First-principles data

With optB86b-vdW, we obtain for rock-salt europium monosulfide a Eu spin magnetic moment ms of 6.69 μB.